Simulation summary

ZnNiRuO$_4$ in Imma, start: r²SCAN
functional: G0W0 from r2SCAN
smallest same-spin direct gap from G0W0 on top of r²SCAN: 1.15 eV
CBM exchange splitting ΔE$_{ex}$ (G₀W₀/r²SCAN): 1.42 eV
valence band edge spin splitting (G0W0 on r2SCAN): 0.46 eV